First-principles data

Ga4PSb3 [R3m] | r²SCAN | frequency of the lowest Γ-point optical mode (negative values denote imaginary frequencies) 40.96 cm^-1
ZnHg2SSe2 [P3m1] | r²SCAN | D(E) averaged from about 0.2 eV below to about 0.2 eV above EF 0.417 states/eV per atom